ordered Hf0.5Ti0.5Ni3 [P-6m2, #187] was studied in LDA, where its theoretical E_g equals 0.00 eV.
Tl2GaNp3O12 [C2/m] was studied in r2SCAN, where its ΔE_hull equals 75 meV atom⁻¹, its atomization energy per atom equals 5.41 eV/atom, its density equals 7.41 g cm⁻³ and its E_form (SOC) equals -2.431 eV/atom.
Within the study of a defect (r2SCAN+rVV10, against HSE06's band edges, with one trapped carrier's self-interaction removed), Ag substituting for Mg (Ag_Mg) in ordered Mg0.5Cd0.5Te [P-4m2, #115] is found to have an E_form (mid-gap Fermi level, growth conditions favoring the defect) of 0.33 eV.
Within r2SCAN, YCo4Si [P-6m2, #187] is found to have a ρλ along the worst axis of 13.3 ×10⁻¹⁶ Ω m² and a spin polarisation of the current of 54 %.
Li4SeS [P4/mmm] was studied in r2SCAN, where its volume per atom equals 16.6 A^3/atom.
ScAlO3 perovskite [Pnma, #62] was studied in r2SCAN, where its heat capacity per unit mass at constant volume and 298 K equals 0.721 kJ/(kg K).
WCr2 [Fd-3m, #227] was studied in r2SCAN, where its V_zz(W) equals 0.00 ×10²¹ V/m², its V_zz(Cr) equals -2.05 ×10²¹ V/m², its asymmetry parameter of the electric field gradient at Cr equals 0.00, its unsigned quadrupole coupling constant (QCC) of Cr equals 7.44 MHz and its highest Cr NQR frequency equals 3.72 MHz.
A neutral Si antisite on the Ni site (Si_Ni) in Ta2RuNiSi2 [R3m, #160] (periodic cell with 24 atoms) was studied in LDA, where its theoretical energy gap between occupied and unoccupied states equals 0.000 eV.